r²SCAN predicts that ScNi4Sn in F-43m has a formation energy of -0.38 eV atom⁻¹. r2SCAN+SOC predicts that Ca2LaNbO6 in R3, no. 146 has a valence-band spin splitting of 55 meV and a conduction-electron spin splitting of 39 meV.